| compound | symmetry | theory | result |
|---|---|---|---|
| CrY3C3 | Cmcm | DFT-r2SCAN | total magnetic moment per formula unit 0.59 μB |
| sulvanite-type TaCu3Se4 | P-43m | DFT-r2SCAN | net magnetic moment 0.00 μB/formula unit |
| Rb2SbCl6 | P4/mmm | DFT-HSE06 | total magnetic moment 0.00 μB/formula unit |
| VRb3Cl5 | P63/mcm | r²SCAN+rVV10 | magnetic moment 0.00 μB/formula unit |